First-principles data

LaZnFe2O6 in Pm / r2SCAN+U / cell volume: 224.8 Å³ / number of atoms in the cell: 20
ordered Ga0.5Al0.5As0.5P0.5 in I212121 / r2SCAN / cell volume: 345.1 Å³ / number of atoms in the cell: 16
ordered ZnSn0.5Ge0.5O3 in R3 / rigid-ion Morse (force field) / cell volume (hexagonal axes, 30 atoms): 313.5 Å³
TlO3Cl in R3m / BEEF-vdW (remark: doubtful: it relaxed to a cell whose proportions differ from the given one's by over 8%) / cell volume (hexagonal axes): 301.2 Å³ / number of formula units Z: 3
Ga2S3 in Imm2 / HSE06 / cell volume: 223.0 Å³ / number of formula units Z: 2
BaPbS2 in P21/c / r2SCAN+rVV10 / cell volume (16 atoms): 486.9 Å³ / volume per atom: 30.43 Å³
D022 NbAl3 / LDA / cell volume (Z = 2): 122.5 Å³
B2SbAs in P-4m2 / PBEsol / cell volume (4 atoms): 63.94 Å³